Simulation summary

AlGaNP [P1], +1.5% uniaxial strain along [100] by PET-MAD-S 1.6 (machine-learned potential) → strain energy 1.722 meV atom⁻¹, uniaxial stress σ (positive in tension) 2.389 GPa
ordered Cd$_{0.25}$Hg$_{0.75}$Te [Pmn2$_{1}$], -1.5% (001) biaxial strain by r2SCAN → strain energy 3.877 meV atom⁻¹, average of the two in-plane principal stresses (tension taken as positive) -1.135 GPa